At the r2SCAN+rVV10 with HSE06 band edges level, H at an interstitial site (Hᵢ) in tetragonal BaAl₂Te₄ (space group P4/nbm, No. 125) (under the most favorable growth conditions for the defect) shows a formation energy with Fermi level in mid gap of 1.97 eV.
According to r2SCAN+rVV10 with HSE06 band edges, a substitutional Se impurity at the Br site (Se_Br) in alpha-TiNBr (space group Pmmn, No. 59) (in equilibrium with the competing phases the host would decompose into) has a formation energy with Fermi level in mid gap of 1.22 eV.
According to r2SCAN with HSE06 band edges, antisite S on the Ga sublattice (S_Ga) in chalcopyrite AgGaS₂ (under the most favorable growth conditions for the defect) has a formation energy with Fermi level in mid gap of 2.23 eV.
According to r2SCAN+rVV10 with HSE06 band edges, a substitutional Pm impurity at the Ba site (Pm_Ba) in monoclinic Ba₃P₂Se₈ (space group P2₁/c, No. 14) (Wyckoff site 4e at 0.08, 0.01, 0.15, growth conditions giving the lowest defect formation energy) (remark: further charges may be stable) has a formation energy with Fermi level in mid gap of 1.17 eV.